Calculated properties

formula & space group & functional & remark & result \\
\hline
MgAl$_2$GeAs$_4$ & Pmn2$_1$ & r2SCAN+rVV10 & - & volume of the conventional unit cell (16 atoms) 376.8 Å³ \\
Ba$_3$Pd$_3$Cu & C2/m & r²SCAN & - & volume of the conventional unit cell 786.0 Å³; number of atoms in the cell 28 \\
HgBi2 & P-3m1 & r²SCAN & - & volume of the conventional unit cell (3 atoms) 102.0 Å³; volume per atom 34.01 Å³ \\
Ba$_8$MgSn$_7$O$_{16}$ & Cm & r2SCANh & - & volume of the conventional unit cell (Z = 2) 1276 Å³; volume per atom 19.94 Å³ \\
CoVO$_4$ & Cmmm & GGA-PBE & - & volume of the conventional unit cell (Z = 2) 112.1 Å³ \\
CoPd2NiGe8 & C2 & PET-OMat-S (machine-learned potential) & - & volume of the conventional unit cell 394.6 Å³; number of atoms in the cell 24 \\
AlTe & Fmm2 & r2SCAN+rVV10 & - & volume of the conventional unit cell 507.5 Å³; number of formula units Z 8 \\
NaBiO$_2$ & C2/c & r2SCAN+rVV10 & - & volume of the conventional unit cell 241.8 Å³; number of atoms in the cell 16 \\
AlTaO$_4$ & C2/m & MACE-MPA-0+D3(BJ) (machine-learned potential) & - & volume of the conventional unit cell 288.2 Å³; number of atoms in the cell 24 \\
AgCuNpCl$_6$ & P-31c & r2SCAN+U+rVV10 & - & volume of the conventional unit cell (Z = 2) 433.6 Å³ \\
Ge3Te4 & R-3m & r2SCAN+rVV10 & - & volume of the conventional unit cell (hexagonal axes) 573.9 Å³; number of formula units Z 3; volume per atom 27.33 Å³ \\
SmCuSb2 & P4/nmm & MACE-MPA-0 (machine-learned potential) & - & volume of the conventional unit cell (8 atoms) 190.6 Å³ \\
W$_2$IrRu & I4/mmm & MS-B86bl & - & volume of the conventional unit cell (Z = 2) 117.6 Å³ \\
Ti2MoAs5 & Cm & r2SCAN+rVV10 & - & volume of the conventional unit cell 2763 Å³; number of atoms in the cell 160 \\
1T-TiSeS & P3m1 & SCAN+rVV10 & - & volume of the conventional unit cell (3 atoms) 62.06 Å³ \\
Co4Cu3PtNi6 & P1 & r²SCAN & - & volume of the conventional unit cell 156.9 Å³; number of atoms in the cell 14 \\
Cs2SnH2F4 & C2/m & r2SCAN+rVV10 & - & volume of the conventional unit cell (18 atoms) 331.2 Å³; volume per atom 18.40 Å³ \\
BeZnS$_2$ & Pmn2$_1$ & SevenNet-l3i5 (machine-learned potential) & - & volume of the conventional unit cell 137.0 Å³; number of formula units Z 2 \\
ZrNi$_4$Sn & F-43m & DFT-LDA & - & volume of the conventional unit cell (Z = 4) 309.3 Å³; volume per atom 12.89 Å³ \\
CdSbTe$_2$Cl & C2/m & PET-MAD-S 1.6 (machine-learned potential) & - & volume of the conventional unit cell (Z = 4) 645.6 Å³ \\
Sc$_6$Se$_5$ & C2/m & r²SCAN & - & volume of the conventional unit cell (22 atoms) 467.9 Å³ \\
Zr$_8$C$_3$N$_3$S$_2$ & P-3m1 & r²SCAN & - & volume of the conventional unit cell (16 atoms) 221.9 Å³; volume per atom 13.87 Å³ \\
CaSc$_3$Rh$_8$Ga$_4$ & Pm-3m & r²SCAN & - & volume of the conventional unit cell 241.1 Å³; number of formula units Z 1 \\
Cr3Si-type V$_3$Ge & - & r²SCAN & - & volume of the conventional unit cell (8 atoms) 106.2 Å³ \\
Zn3WN4 & Pmn21 & HSE & - & volume of the conventional unit cell (16 atoms) 196.6 Å³ \\
Li$_3$MgCd$_4$ & P-4m2 & PET-OMAD-S (machine-learned potential) & - & volume of the conventional unit cell (Z = 1) 147.1 Å³ \\
Li3Nd2(BO3)3 & P21/c & r²SCAN & - & volume of the conventional unit cell 700.4 Å³; number of formula units Z 4 \\
LiNiGaCl6 & P-31c & MACE-MPA-0 (machine-learned potential) & not the ground state & volume of the conventional unit cell (Z = 2) 355.9 Å³ \\
SrCuSeF & P4/nmm & DFT-LDA & - & volume of the conventional unit cell 134.7 Å³; number of atoms in the cell 8; volume per atom 16.84 Å³ \\
antiperovskite Cr$_3$PtN & - & SevenNet-0 (machine-learned potential) & not the ground state & volume of the conventional unit cell 56.73 Å³; number of formula units Z 1 \\
ZnInAlO4 & Imma & r²SCAN & - & volume of the conventional unit cell (28 atoms) 310.7 Å³ \\
NaBePO4 & Pc & r2SCAN+rVV10 & - & volume of the conventional unit cell 520.4 Å³; number of atoms in the cell 42; volume per atom 12.39 Å³ \\